DFT results

r²SCAN+rVV10 predicts that NaPTeO5 [P-1] has a net magnetic moment of 0.00 μB/formula unit.
r²SCAN predicts that VPt8Zn2 [C2/m] has a net magnetic moment of 0.00 μB/formula unit.
r²SCAN predicts that Li3MoO4 [Pmmn] has a net magnetic moment of 0.00 μB/formula unit.
r²SCAN gives Fe₃RuSi₄ [P4/mmm] (remark: the magnetic order is undecided) a net magnetic moment of 0.00 μB/formula unit.
r²SCAN+rVV10 gives Mg₂Sc₂Se₅ [C222] a net magnetic moment of 0.00 μB/formula unit.
r²SCAN+U gives LaCe₂I₂Br₅ [I4/mmm] (remark: the magnetic order is undecided) a net magnetic moment of 4.0 μB/formula unit.
r²SCAN predicts that CaHo₈Cu₈Pb₇ [Fmm2] (remark: 4f moments left out) has a net magnetic moment of 0.00 μB/formula unit.
r²SCAN gives Cs₂NiSbAs [P2₁/m] a net magnetic moment of 0.00 μB/formula unit.
r²SCAN gives OsMnCoSi [F4̄3m] (remark: another spin order may be lower) a net magnetic moment of 4.01 μB/formula unit.
r²SCAN+rVV10 gives Ho₅BiTe₅ [C2/m] (remark: 4f moments left out) a net magnetic moment of 0.00 μB/formula unit.
HSEsol predicts that Sr3BiO3Br3 [Cm] has a net magnetic moment of 0.00 μB/formula unit.
r²SCAN+rVV10 predicts that dipotassium disulfide (K₂S₂) [Cmce] has a net magnetic moment of 0.00 μB/formula unit.
r²SCAN gives CuPt-ordered GaAlAs₂ a net magnetic moment of 0.00 μB/formula unit.
r²SCAN+rVV10 predicts that CsTlF₂ [R3̄m] has a net magnetic moment of 0.00 μB/formula unit.
r²SCAN predicts that Ge₄SiO₄Se₆ [I4̄] has a net magnetic moment of 0.00 μB/formula unit.
GGA-PBE predicts that Mg₄LaNi [P6̄2m] has a net magnetic moment of 0.01 μB/formula unit.